Computed values

| Compound | Symmetry | System | Functional | Remark | Result |
|---|---|---|---|---|---|
| TaSBr | F-43m | - | r2SCAN shifted to the HSE06 gap | - | direct absorption at 589 nm 7.9 per μm; efficiency of an ideal solar cell 0.5 μm thick by direct absorption 17.8 % |
| Zr3FeIr2Ga2Al | Cm | - | r²SCAN | - | volume 16.8 Å³/atom |
| LaPt2Al2 | P4/nmm | - | r²SCAN | - | formation energy -1.19 eV/atom |
| ScAlGe | Cmcm | - | PET-MAD-S 1.6 (machine-learned potential) | - | volume 17.9 Å³/atom |
| MoCoNi2 | I-4m2 | - | r²SCAN | - | resistivity times mean free path along worst axis 19.7 ×10⁻¹⁶ Ω m² |
| C10H12N2O4Zn | P2/c | free carriers (electrons) | r2SCAN + spin-orbit coupling | The electrons are so heavy that they may hop rather than move in bands, which the calculation assumes | Seebeck coefficient at 600 K (doping 1e+18 per cm³) -750 μV/K; Seebeck coefficient at 600 K (doping 1e+19 per cm³) -552 μV/K; Seebeck coefficient at 600 K (doping 1e+20 per cm³) -353 μV/K; Seebeck coefficient at 600 K (doping 1e+21 per cm³) -151 μV/K |
| VCoGe | Pnma | -0.8% biaxial strain in the (001) plane | r²SCAN | - | energy relative to the unstrained cell 1.795 meV/atom; mean in-plane stress, positive in tension -2.688 GPa |
| ScAlTiO5 | Pnma | - | r²SCAN | - | density 3.63 g/cm³; cohesive energy 6.77 eV/atom |